Computed values

crystal, symmetry, functional, result
Si2O3Br2, #63, r2SCAN+rVV10, unit cell volume (28 atoms) 673.7 Å³
CaHgGe, #194, PBEsol, conventional cell volume 142.0 Å³; number of atoms in the cell 6